Computed values

[r2SCAN with HSE06 band edges] post-perovskite MgGeO3 (space group Cmcm), Cl on O's site, site 8f at 0 0.37 0.56, in the growth that favours it most (remark: further charges may be stable): E_form (EF at midgap) = 2.04 eV
[r2SCAN+rVV10 with HSE06 band edges] AgCu2TaSe4 (space group P-42m, tetragonal), Se vacancy, in the growth limit that most favours this defect: E_form (EF at midgap) = 3.00 eV